Simulation summary

rhombohedral ZrNiO3 (R-3), +1.5% isotropic strain within the (10-10) plane by MACE-MPA-0 (machine-learned potential) => energy relative to the unstrained cell 3.761 meV/atom, mean in-plane stress, positive in tension 3.325 GPa
CdZn4O5 (R3m), +3% biaxial strain in the (0001) plane, other dimensions held by r2SCAN => energy relative to the unstrained cell 19.80 meV/atom, mean in-plane stress, positive in tension 7.897 GPa
Sr2AuZn (P21/m), -0.75% biaxial strain in the (001) plane by PET-MAD-S 1.6 (machine-learned potential) => energy relative to the unstrained cell 0.565 meV/atom, mean in-plane stress, positive in tension -0.399 GPa
CuNiSbS3 (P212121), -0.5% biaxial strain in the (001) plane by PBEsol => energy relative to the unstrained cell 0.302 meV/atom, mean in-plane stress, positive in tension -0.467 GPa
VCoGe (Pnma), -2.4% biaxial strain in the (001) plane, other dimensions held by r2SCAN (remark: doubtful) => energy relative to the unstrained cell 22.71 meV/atom
orthorhombic HgCs2ClBr3 (Immm), -1% isotropic strain within the (100) plane by PET-OMAD-S (machine-learned potential) => energy relative to the unstrained cell 0.823 meV/atom, mean in-plane stress, positive in tension -0.360 GPa
hexagonal Mo2P3 (P-6m2), +1.5% isotropic strain within the (0001) plane by PET-MAD-S 1.6 (machine-learned potential) => energy relative to the unstrained cell 6.297 meV/atom, mean in-plane stress, positive in tension 4.349 GPa
orthorhombic Zr2N2Te (Immm), under biaxial strain of +3% in the (001) plane, other dimensions fixed by PET-OMat-S (machine-learned potential) => energy relative to the unstrained cell 29.42 meV/atom, mean in-plane stress, positive in tension 7.491 GPa